Simulation summary

Compound, Symmetry, System, Functional, Result
SrPdAg4, P-6m2, -, GGA-PBEsol, lowest Γ-point phonon frequency excluding acoustic modes (imaginary reported as negative) 57.88 cm⁻¹; phonon-limited basal-plane resistivity at 300 K 7.247 micro-ohm cm; c-axis resistivity due to electron-phonon scattering at 300 K 5.705 micro-ohm cm; electron-phonon interaction constant lambda 0.169; electron mean free path (EMFP) at 300 K 24.39 nm
L12 TiNi3, Pm-3m, -, optB88-vdW, lowest Γ-point phonon frequency excluding acoustic modes (imaginary reported as negative) 189.2 cm⁻¹
KCdClBr₂, P2₁/m, -, r²SCAN, lowest Γ-point phonon frequency excluding acoustic modes (imaginary reported as negative) 41.16 cm⁻¹; direction-averaged optical dielectric constant 3.070; zero-frequency electronic refractive index (directional average) 1.752
LiTiCu₄, F-43m, -, HSE, lowest Γ-point phonon frequency excluding acoustic modes (imaginary reported as negative) 72.84 cm⁻¹
zinc blende CdSe, F-43m, +1.5% [110] uniaxial strain, bond-order (force field), lowest Γ-point phonon frequency excluding acoustic modes (imaginary reported as negative) 224.8 cm⁻¹
SrRu₂GeP, I4mm, -, HSE, lowest Γ-point phonon frequency excluding acoustic modes (imaginary reported as negative) 122.5 cm⁻¹
TiAs, P-6m2, "ε_biax = -3% in the (0001) plane, all other strains zero", HSE12s, lowest Γ-point phonon frequency excluding acoustic modes (imaginary reported as negative) 279.8 cm⁻¹
Zr₂AgAl, P4/mmm, -, EAM (force field), lowest Γ-point phonon frequency excluding acoustic modes (imaginary reported as negative) 80.40 cm⁻¹